Calculated properties

(001) Li₂Pt₃B surface [P4₃32], t_film = 8.4 Å / PBEsol / surface energy per unit area: 1.7 J m-2
AlGa₃O₆ [R3], +0.8% isotropic strain within the (101̄0) plane / PBE+D3 (remark: doubtful) / directional harmonic mean hole mass ⟨1/m_h*⟩⁻¹: 1.447 m₀
NiCu₂Zn [I4̄m2] / r²SCAN / ρ: 9.05 g/cc / E_hull (compound itself excluded from the hull): 27 meV/atom / cohesive energy per atom: 3.58 eV per atom / density of states at the Fermi energy: 0.30 per eV per atom
LaAuO₃ [Ama2] / r²SCAN / ρ: 8.42 g/cc / E_hull (compound itself excluded from the hull): -76 meV/atom / cohesive energy per atom: 5.26 eV per atom